Simulation summary

Cs2LuF5 (space group #12) / r2SCAN meta-GGA / energy above hull: 0.0 meV/atom / cohesive energy: 4.97 eV/atom / density: 5.35 g/cm³
Sr5Zn2Bi (space group #140) / r2SCAN meta-GGA / resistivity times mean free path along worst axis: 54.2 ×10⁻¹⁶ Ω m² / spin polarisation of current: -15 %